Simulation summary

formula	symmetry	case	method	3rd-order/2nd-order force ratio in percent for thermal displacements with classical statistics	4ph percentage of the scattering rate of heat-carrying modes	tunnelling contribution as a percentage of thermal conductivity
Zr₃GeO₈	I4̄2m	at T = 300 K	DFT (r2SCAN)	13	8	11
alpha-Ni₂P₂O₇	-	at T = 600 K	r2SCAN+U	18	17	27
orthorhombic perovskite ScAlO₃	-	at T = 600 K	DFT (r2SCAN)	16	12	19
BaCu₂GeS₄	P3₁21	at T = 300 K	DFT (r2SCAN)	21	8	11
MgZn₂S₃	Imm2	at T = 300 K	DFT (r2SCAN)	21	9	1
4H-SnS₂	-	at T = 600 K	r2SCAN+rVV10	22	8	3
Sr₂Co(SeO₃)₃	P1̄	at T = 300 K	r2SCAN+U	16	14	27
Mn₂Co₂₁B₆	Fm3̄m	at T = 600 K	DFT (r2SCAN)	24	7	18